| crystal | symmetry | theory | DOS at E_F [per eV per atom] |
|---|---|---|---|
| Ta2NbRu | P4/mmm | r2SCAN | 0.44 |
| LaRhIrGa2 | I-4m2 | r2SCAN | 0.42 |
| cubic Br12LiMn3Rb4 | Im-3m | r2SCAN+U+rVV10 | 0.22 |
| monoclinic Cu11LaNi | C2/m | r2SCAN | 0.36 |
| Y3NpPu2N6 | C2/m | r2SCAN | 0.20 |
| Mg2PdCuGa4 | Amm2 | r2SCAN | 0.23 |
| Cr3FeIr12 | P4/mmm | r2SCAN | 0.81 |
| Sb3TeS6 | P21/m | r2SCAN+rVV10 | 0.045 |
| monoclinic CTaZr | C2/m | r2SCAN | 0.58 |
| LaSc2MgAu4 | R-3m | r2SCAN | 0.53 |
| Ba3PtZn3 | C2/m | r2SCAN | 0.59 |
| tetragonal HfMo4Nb5 | P4/mmm | r2SCAN | 0.94 |
| Sr2Au3Zn5 | Ibam | r2SCAN | 0.43 |
| hexagonal PPtSc | P-6m2 | r2SCAN | 0.37 |
| rhombohedral Au4GaMg2Y | R-3m | r2SCAN | 0.34 |
| tetragonal CrHfSi | P4/nmm | r2SCAN | 0.40 |